orthorhombic BaLa2Te3 [#71]; r²SCAN+rVV10; La–Te nearest-neighbor distance: 3.25 angstrom; Ba–Te nearest-neighbor distance: 3.32 angstrom
SrSe2O5 [P-1]; r2SCAN; √⟨u_a²⟩ of O at 298 K: 0.125 angstrom; r.m.s. amplitude of vibration of oxygen parallel to the b axis at 298 K: 0.126 angstrom; root mean square atomic displacement (O, ∥ c, 298 K): 0.129 angstrom
tetragonal YSc3Zn4 [#123]; SevenNet-0 (machine-learned potential); G_VRH: 18.68 GPa; E_VRH: 51.42 GPa; C11: 95.22 GPa; C12: 51.73 GPa; C13: 60.12 GPa; C33: 88.50 GPa
monoclinic Cs3SbBr2F6 [#12]; r²SCAN shifted to the HSE06 gap; n(0): 1.47; electronic part of the relative permittivity (εel): 2.15; index of refraction n for 589 nm light: 1.48; birefringence in the long-wavelength limit: 0.021; optical birefringence at 589 nm: 0.023; Abbe coefficient: 45
V3W3Mo2 [Immm]; r2SCAN; color coordinate L*: 80; redness (a*): 2; color parameter b*: 0.00; chroma C*: 2
orthorhombic Sr(N3)2 [#70]; HSE06 (remark: of the electrons alone, at long wavelengths); RI: 1.66; double refraction: 0.359
tetragonal MgTi2Ga2 [#127]; r2SCAN; atomic volume: 17 Å³/atom
tetragonal ZnIn2GeN4 [#121], interstitial carbon (C_i); r2SCAN; excess volume of the cell with one added C atom over the pristine cell: 18.5 Å3; change in total cell magnetisation on addition of one carbon atom: 0.81 μB
tetragonal NbRu5PtAl5 [#119]; PBEsol; min. optical phonon freq. at Γ (imag. as negative): 101.8 1/cm
C16H12N2O [P-1]; r²SCAN+rVV10 shifted to the HSE06 gap; refractive index n at 22° from [100] (λ = 589 nm): 1.62; c-axis refractive index at 589 nm: 1.94; refractive index at 589 nm in a direction 17° from the b axis: 2.37
rhombohedral La4Ir3 [#166]; r2SCAN; enthalpy of formation: -0.7 eV atom⁻¹
orthorhombic WPdPt [#44]; r2SCAN; color coordinate L*: 80; redness (a*): 1; color parameter b*: -1; chroma C*: 2